{"compound": "trigonal MoSeS (molybdenum sulfoselenide)", "space_group": "P-3m1, No. 164", "system": "S-on-Mo antisite (S(Mo))", "method": "r2SCAN+rVV10 with HSE06 band edges", "remark": "further charges may be stable", "trap level Et − Ev (0/1-) [eV]": 0.70, "trap depth Ec − Et (0/1-) [eV]": 0.56, "trap level Et − Ev (1-/2-) [eV]": 1.23, "trap depth Ec − Et (1-/2-) [eV]": 0.04}
{"compound": "In2S3", "space_group": "I41/amd", "system": "interstitial H", "method": "hybrid DFT (HSE06)", "trap level Et − Ev (1+/0) [eV]": 1.85, "trap depth Ec − Et (1+/0) [eV]": 0.02}
{"compound": "bismuthinite (Bi2S3)", "space_group": "Pnma", "system": "S on Bi's site, site 4c at 0.01 0.25 0.17", "method": "hybrid DFT (HSE06)", "trap level Et − Ev (1+/1-) [eV]": 1.05, "trap depth Ec − Et (1+/1-) [eV]": 0.94}
{"compound": "monoclinic Ca9CdO10", "space_group": "C2/m, No. 12", "system": "O vacancy (V(O)), 8j site at (0.25, 0.1, 0.25)", "method": "hybrid DFT (HSE06)", "remark": "further charges may be stable", "trap level Et − Ev (2+/1+) [eV]": 2.27, "trap depth Ec − Et (2+/1+) [eV]": 2.82, "trap level Et − Ev (1+/0) [eV]": 2.94, "trap depth Ec − Et (1+/0) [eV]": 2.15}
{"compound": "anatase titanium(IV) oxide", "space_group": "I41/amd, No. 141", "system": "complex of N at the O position and Mg at the Ti position (N(O)–Mg(Ti))", "method": "hybrid DFT (HSE06)", "trap level Et − Ev (2+/0) [eV]": 2.34, "trap depth Ec − Et (2+/0) [eV]": 1.31, "trap level Et − Ev (0/3-) [eV]": 2.44, "trap depth Ec − Et (0/3-) [eV]": 1.21}
{"compound": "Y2ZnSe4", "space_group": "Fd-3m", "system": "Y vacancy", "method": "r2SCAN+rVV10 with HSE06 band edges", "remark": "further charges may be stable", "trap level Et − Ev (3+/1+) [eV]": 0.20, "trap depth Ec − Et (3+/1+) [eV]": 0.86}
{"compound": "α-aluminum orthoarsenate", "system": "Al-on-As antisite (Al(As))", "method": "hybrid DFT (HSE06)", "trap level Et − Ev (1-/2-) [eV]": 3.61, "trap depth Ec − Et (1-/2-) [eV]": 2.68}
{"compound": "tetragonal SrGe2P2", "space_group": "P42mc, No. 105", "system": "P vacancy (V(P))", "method": "hybrid DFT (HSE06)", "trap level Et − Ev (1+/0) [eV]": 0.60, "trap depth Ec − Et (1+/0) [eV]": 0.52, "trap level Et − Ev (0/1-) [eV]": 0.66, "trap depth Ec − Et (0/1-) [eV]": 0.47}
{"compound": "monoclinic La4N2Se3", "space_group": "C2/c, No. 15", "system": "H interstitial (H(i))", "method": "hybrid DFT (HSE06)", "trap level Et − Ev (1+/1-) [eV]": 1.90, "trap depth Ec − Et (1+/1-) [eV]": 0.49}
{"compound": "Li2HPO3·H2O", "space_group": "P21/c", "system": "O vacancy, site 4e at 0.11 0.51 0.9", "method": "r2SCAN+rVV10 with HSE06 band edges", "remark": "further charges may be stable", "trap level Et − Ev (2+/0) [eV]": 2.65, "trap depth Ec − Et (2+/0) [eV]": 5.27, "trap level Et − Ev (0/2-) [eV]": 5.76, "trap depth Ec − Et (0/2-) [eV]": 2.16}
{"compound": "trigonal AlSnSbO6", "space_group": "P-31c, No. 163", "system": "Sb vacancy (V(Sb))", "method": "DD-RSH-CAM", "trap level Et − Ev (3+/2+) [eV]": 0.92, "trap depth Ec − Et (3+/2+) [eV]": 4.06, "trap level Et − Ev (2+/1+) [eV]": 2.86, "trap depth Ec − Et (2+/1+) [eV]": 2.11, "trap level Et − Ev (1+/0) [eV]": 3.25, "trap depth Ec − Et (1+/0) [eV]": 1.73}
{"compound": "BaHf(BO3)2", "space_group": "R-3c", "system": "interstitial H", "method": "r2SCAN with HSE06 band edges", "trap level Et − Ev (1+/1-) [eV]": 3.50, "trap depth Ec − Et (1+/1-) [eV]": 3.10}
{"compound": "cubic Ca6SnO8", "space_group": "Fm-3m, No. 225", "system": "Sn self-interstitial (Sn(i))", "method": "hybrid DFT (HSE06)", "trap level Et − Ev (4+/2+) [eV]": 2.05, "trap depth Ec − Et (4+/2+) [eV]": 2.86, "trap level Et − Ev (2+/0) [eV]": 4.11, "trap depth Ec − Et (2+/0) [eV]": 0.80, "trap level Et − Ev (0/1-) [eV]": 4.88, "trap depth Ec − Et (0/1-) [eV]": 0.03}
{"compound": "antifluorite magnesium methanide", "system": "Al at the C position (Al(C))", "method": "hybrid DFT (HSE06)", "trap level Et − Ev (2+/1+) [eV]": 0.39, "trap depth Ec − Et (2+/1+) [eV]": 1.01, "trap level Et − Ev (1+/0) [eV]": 0.74, "trap depth Ec − Et (1+/0) [eV]": 0.66, "trap level Et − Ev (0/1-) [eV]": 1.05, "trap depth Ec − Et (0/1-) [eV]": 0.35}
{"compound": "a-In2O3", "system": "N interstitial (N(i)), site-averaged", "method": "hybrid DFT (HSE06)", "remark": "this method failed its lab check; a learned potential made the glass; often metastable", "trap level Et − Ev (2-/3-) [eV]": 2.33, "trap depth Ec − Et (2-/3-) [eV]": -0.22, "trap level Et − Ev (1+/1-) [eV]": 2.54, "trap depth Ec − Et (1+/1-) [eV]": -0.43, "trap level Et − Ev (0/2-) [eV]": 2.76, "trap depth Ec − Et (0/2-) [eV]": -0.65}
{"compound": "rhombohedral CdInAsS", "space_group": "R3m, No. 160", "system": "In vacancy (V(In))", "method": "hybrid DFT (HSE06)", "remark": "further charges may be stable", "trap level Et − Ev (1+/0) [eV]": 0.91, "trap depth Ec − Et (1+/0) [eV]": 0.00}